## tetragonal ordered PdGe0.4Si0.6 (space group P4/mmm), on the lattice of Ru5Ge2Si3
HSE12s results
theoretical band gap: 0.0 eV

## tetragonal ordered In0.5Ga0.5N (space group I-42d), hole carriers
HSE06 + spin-orbit coupling results
Seebeck coefficient at 600 K (doping 1e+18 per cm³): 707 μV/K
Seebeck coefficient at 600 K (doping 1e+19 per cm³): 509 μV/K
Seebeck coefficient at 600 K (doping 1e+20 per cm³): 314 μV/K
Seebeck coefficient at 600 K (doping 1e+21 per cm³): 139 μV/K

## cubic YAu5 (space group F-43m)
DFT (r2SCAN) results
permittivity at 633 nm (ε1): -2.5
permittivity at 633 nm (ε2): 18

## Ta2MoMn (space group Fm-3m)
DFT (r2SCAN) results
remark: metallic, and in good metals electrons carry most of the heat
bulk over shear modulus: 2.48
longitudinal sound speed: 4.99 km/s
transverse sound speed: 2.56 km/s
mean sound speed: 2.87 km/s
Debye temperature: 342 K
minimum lattice thermal conductivity: 0.90 W/(m K)

## tetragonal Ta2NbCr (space group P4/mmm)
DFT (r2SCAN) results
resistivity times mean free path along worst axis: 12.7 ×10⁻¹⁶ Ω m²

## hexagonal La3ZnAl3Si2 (space group P-62m)
DFT (PBEsol) results
bulk modulus: 76 GPa

## tetragonal CdGa2O4 (space group P-42m)
MACE-MPA-0 (machine-learned potential) results
volume: 15 Å³/atom

## tetragonal zircon BiVO4, hole carriers
r²SCAN + spin-orbit coupling results
Seebeck coefficient at 300 K (doping 1e+18 per cm³): 556 μV/K
Seebeck coefficient at 300 K (doping 1e+19 per cm³): 360 μV/K
Seebeck coefficient at 300 K (doping 1e+20 per cm³): 178 μV/K
Seebeck coefficient at 300 K (doping 1e+21 per cm³): 66 μV/K

## cubic IrGa (space group P213)
DFT (r2SCAN) results
reflectance (450 nm): 43 %
reflectance (550 nm): 48 %
reflectance (633 nm): 51 %
reflectance (650 nm): 52 %

## rhombohedral KNdTe2(10-14) covered by tetragonal Ba2PbO4(001)
r²SCAN+rVV10 results
work of separation: 0.70 J/m²
shortest distance across: 2.12 Å
interface dipole: -2.69 eV

## orthorhombic MgGeN2, tantalum dopant on a germanium site, 1 in 8
DFT (r2SCAN) results
lattice constant a: 5.593 Å
lattice constant b: 6.604 Å
lattice constant c: 5.200 Å
mean distance from the doped site to its 4 nearest neighbours: 1.989 Å
change in volume per atom: 2.301 %

## tetragonal BaBiTe2F (space group P4/nmm)
hybrid DFT (HSE06) results
theoretical least direct gap: 1.09 eV
theoretical band gap with spin-orbit coupling: 0.28 eV
theoretical least direct gap with spin-orbit coupling: 0.45 eV

## double perovskite Ca2FeTaO6
r²SCAN+U shifted to the HSE06 gap results
refractive index at long wavelengths: 2.10
electronic permittivity: 4.41
refractive index at 589 nm: 2.17
birefringence at long wavelengths: 0.011
birefringence at 589 nm: 0.013
Abbe number: 22

## monoclinic TlCl2Br (space group Cm), at 1.5 GPa
HSE06+D3 results
volume: 28 Å³/atom

## tetragonal Y5AuTe4 (space group I4/m)
r²SCAN+rVV10 results
interband ε2 (0.5 eV): 44
interband ε2 (0.75 eV): 34
interband ε2 (1 eV): 22
interband ε2 (1.25 eV): 18
interband ε2 (1.5 eV): 11
interband ε2 (2 eV): 8.0

## FrAs4O6Cl (space group P6/mmm), at 300 K
r²SCAN+rVV10 results
frequency below which heat is carried (50%): 138 cm-1
frequency below which heat is carried (90%): 236 cm-1

## rhombohedral ordered Ba0.8Ca0.2Se (space group R-3m), at 600 K
r²SCAN+rVV10 results
lattice thermal conductivity: 1.8 W/(m K)
isotopically pure lattice thermal conductivity: 1.8 W/(m K)
lattice thermal conductivity in 100 nm grains: 1.5 W/(m K)
lattice thermal diffusivity: 1.5 mm²/s
isochoric heat capacity: 1.21 MJ/(m³ K)
heat capacity weighted anharmonic linewidth percent of frequency: 3.1

## CuAuIn2Te4 (space group I-4), at 300 K
r²SCAN+rVV10 results
lattice thermal conductivity (a): 1.1 W/(m K)
lattice thermal conductivity (b): 1.1 W/(m K)
lattice thermal conductivity (c): 0.83 W/(m K)

## 2H-YCuO2, vacant copper site, in the growth that favours it most
r²SCAN with HSE06 band edges results
remark: further charges may be stable
formation energy with Fermi level in mid gap: 0.51 eV

## BaInBi (space group P3m1), neutral In vacancy
r²SCAN+rVV10 results
change of the net moment by a vacancy: 0.00 μB

## monoclinic K2USe3 (space group C2/m)
r²SCAN+rVV10 results
magnetisation: 0.13 T
spin polarisation at Fermi level: 100 %

## rhombohedral Ti4C2ON (space group R-3m)
DFT (r2SCAN) results
plasma frequency: 5.33 eV
rms Fermi velocity: 5.15 ×10⁵ m/s
resistivity times mean free path: 9.57 ×10⁻¹⁶ Ω m²
lowest plasma frequency: 4.06 eV
highest plasma frequency: 5.86 eV
resistivity times mean free path along best axis: 8.13 ×10⁻¹⁶ Ω m²

## triclinic MgGa2Se3Te (space group P1)
DFT (r2SCAN) results
mean electron mass: 0.21 m_e

## tetragonal Sr5Sb3F (space group I4/mcm), hole carriers
r²SCAN + spin-orbit coupling results
remark: The undoped crystal's own electrons and holes change the coefficient by 10 μV/K or more up to 10¹⁸ per cm³ at 900 K, and the second set's often at heavier doping and lower temperature too. Those values hang on the gap, and on giving electrons and holes the same relaxation time. r2SCAN usually makes a gap too narrow. HSE06 gives these bands a gap of 0.99 eV
Seebeck coefficient at 600 K (doping 1e+18 per cm³): 486 μV/K
Seebeck coefficient at 600 K (doping 1e+19 per cm³): 293 μV/K
Seebeck coefficient at 600 K (doping 1e+20 per cm³): 136 μV/K
Seebeck coefficient at 600 K (doping 1e+21 per cm³): 49 μV/K